Simulation summary

zirconium disulfide (ZrS2) (Fd-3m, cubic)
functional: LDA
cell volume V: 1047 Å³
number of atoms in the cell: 48

TlPb2Ta3O10 (Amm2, orthorhombic)
functional: r²SCAN
conventional cell volume (32 atoms): 481.3 Å³

YNi3Ag2 (P6/mmm, hexagonal)
functional: PBEsol
conventional cell volume (6 atoms): 93.03 Å³

AuAgIn3Sn (Pmm2, orthorhombic)
functional: PET-MAD-S 1.6 (machine-learned potential)
unit cell volume (6 atoms): 145.6 Å³

AgInSeTe (I212121)
functional: r²SCAN
unit cell volume: 495.8 Å³
number of atoms in the cell: 16

indium antimonide-I
functional: r²SCAN
volume of the conventional unit cell: 281.7 Å³
number of atoms in the cell: 8

LiCa2Ga (Fm-3m, cubic)
functional: r²SCAN
unit-cell volume (Z = 4): 420.6 Å³

Cu2SnSe2S (Cmc2_1, orthorhombic)
functional: HSE06
volume of the unit cell (24 atoms): 540.0 Å³